Calculated properties

At the HSE06 hybrid DFT level, ZnNi4O5(010) (space group C2/m, No. 12) (ZnNi4O5-terminated, with ZnNi4O5 beneath, from the bulk band edges) shows a surface electron affinity of 2.08 eV.